Compound; Space group; Case; Theory; Remark; Result
GaSb (110)/ZrCoBi (110); -; -; r²SCAN+rVV10 with HSE06 band edges; -; "valence band step from ZrCoBi to GaSb 0.23 eV; conduction band step from ZrCoBi to GaSb -0.45 eV"
NbO (niobium monoxide); P-6m2, #187; -; PBEsol+DMFT; -; "maximum long-time d-shell magnetic moment in the paramagnetic phase 0.094 μ_B; highest instantaneous on-site magnetic moment of the d electrons 1.551 μ_B; m*/m_band 1.120"
NbTeSe; P2_1/m, #11; -; r²SCAN+D4; -; "shear elastic modulus 23 GPa; modulus of elasticity 58 GPa"
RbAcSe2O6; Cc, #9; -; r2SCAN; -; "ΔE_hull 6 meV per atom; cohesive energy Ec 4.56 eV/atom; density 4.93 g/cm³; E_form (SOC) -1.921 eV/atom"
ZrNbTa2Ge2; P4mm; -; rSCAN; -; calculated Eg 0.00 eV
hexagonal GaYO3; P6_3cm, #185; -; r2SCAN; -; "r2SCAN Boltzmann-transport lattice thermal conductivity κl along the best-conducting direction at 300 K 14.72 W/(m K); lattice thermal conductivity enhancement on isotopic purification at 300 K (r2SCAN) 1.0 %"
strontium ye'elimite (Sr4Al6O12(SO4)); I-43m, #217; -; r2SCAN; -; "electron effective mass for density of states calculations 0.51 m₀; CB effective density of states at 300 K 9e+18 cm^-3; energy separation to the next conduction band 2.04 eV; hole effective mass 2.1 m₀; hole density-of-states effective mass 2.0 m₀; valence-band effective DOS at 300 K 7e+19 cm^-3"
CuAu-I ordered GaInAs2; -; pair made of a C-on-As substitution and a Si-on-Ga substitution, an ordered alloy; HSE06; C_As–Si_Ga(0) can rearrange into a lower defect; binding energy Eb ((C_As–Si_Ga)[0] from C_As[-1] + Si_Ga[+1], positive = bound) 0.51 eV
PdTlCs2F6; Fm-3m, #225; -; HSE06; -; calculated lowest direct bandgap 0.86 eV
AgAl; R-3m; -; r2SCAN; -; "n(Ag 4d) per atom summed over filled states 9.8; silver 4d band centre (filled states only, Fermi level at zero) -5.29 eV; n(Al 3p) per atom summed over filled states 2.2; aluminum 3p band centre (filled states only, Fermi level at zero) -4.23 eV"
Sc4AsS4; I4/m, #87; -; HISS+SOC; -; average volume per atom 20.0 Å3/atom
Al2CdZnCl8; P1, #1; -; DSH+SOC; -; calculated Eg 5.60 eV
Cu3Rh2; R-3m, #166; -; r2SCAN; -; ΔEf 0.04 eV/atom
Al3Ni4Li; P4/mmm, #123; (001) surface, no spin; r2SCAN; -; surface energy σ 1.24 J m-2
Pt5GeSb; P4/mmm, #123; -; r2SCAN; -; "volume-normalized absorption cross section of a small nanosphere in water (400–700 nm) 11 μm²/μm³; volume-normalized absorption cross section of a small nanosphere in water (700–1350 nm) 3.1 μm²/μm³"
AgMoSc2; P4/mmm, #123; -; r2SCAN; -; "scandium 3d density of states at the Fermi energy per eV per scandium atom 0.66; molybdenum 4d density of states at the Fermi energy per eV per molybdenum atom 1.26; silver 4d density of states at the Fermi energy per eV per silver atom 0.042"